DFT results

When Ir₃Te₈ [R3̄, No. 148] is calculated with r2SCAN+rVV10, the convex hull distance ΔE_hull is 1 meV per atom, the cohesive energy is 4.19 eV per atom, the DOS at the Fermi level is 0.31 per eV per atom, the unrenormalised electronic heat capacity coefficient is 8.0 mJ/(mol K²), the density ρ is 9.85 g/cc and the ΔEf with SOC is -0.279 eV per atom.

We ran DFT (r2SCAN) on Sc₈As₃PSe₃ [R3̄m, No. 166] and found that its convex hull distance ΔE_hull is 49 meV per atom, its cohesive energy is 5.06 eV per atom, its DOS at the Fermi level is 0.48 per eV per atom, its unrenormalised electronic heat capacity coefficient is 17.1 mJ/(mol K²) and its density ρ is 4.44 g/cc.

When AlSc₄C₂S [P6̄m2, No. 187] is calculated with DFT (r2SCAN), the convex hull distance ΔE_hull is 90 meV per atom, the cohesive energy is 5.75 eV per atom, the DOS at the Fermi level is 0.30 per eV per atom, the unrenormalised electronic heat capacity coefficient is 5.68 mJ/(mol K²) and the density ρ is 3.28 g/cc.

When NbTaCTe₂ [P3m1, No. 156] is calculated with r2SCAN+rVV10, the convex hull distance ΔE_hull is 25 meV per atom, the cohesive energy is 6.16 eV per atom, the DOS at the Fermi level is 0.18 per eV per atom, the unrenormalised electronic heat capacity coefficient is 2.10 mJ/(mol K²), the density ρ is 9.08 g/cc and the ΔEf with SOC is -0.586 eV per atom.

When InZn₂Mg₄ [R3̄m, No. 166] is calculated with DFT (r2SCAN), the convex hull distance ΔE_hull is 117 meV per atom, the cohesive energy is 1.76 eV per atom, the DOS at the Fermi level is 0.38 per eV per atom, the unrenormalised electronic heat capacity coefficient is 6.30 mJ/(mol K²) and the density ρ is 3.93 g/cc.

When Sn₄Ni₁₅V [P4/mmm, No. 123] is calculated with DFT (r2SCAN), the convex hull distance ΔE_hull is 4 meV per atom, the cohesive energy is 4.52 eV per atom, the DOS at the Fermi level is 0.24 per eV per atom, the unrenormalised electronic heat capacity coefficient is 11.2 mJ/(mol K²), the density ρ is 9.57 g/cc and the ΔEf with SOC is -0.148 eV per atom.

We ran DFT (r2SCAN) on InZn₅Ti₆ [Immm, No. 71] and found that its convex hull distance ΔE_hull is 9 meV per atom, its cohesive energy is 3.42 eV per atom, its DOS at the Fermi level is 0.46 per eV per atom, its unrenormalised electronic heat capacity coefficient is 12.8 mJ/(mol K²) and its density ρ is 6.29 g/cc.

When PdSc₆Se₂ [Pnma, No. 62] is calculated with DFT (r2SCAN), the convex hull distance ΔE_hull is 0.0 meV per atom, the cohesive energy is 4.75 eV per atom, the DOS at the Fermi level is 0.83 per eV per atom, the unrenormalised electronic heat capacity coefficient is 17.64 mJ/(mol K²) and the density ρ is 4.72 g/cc.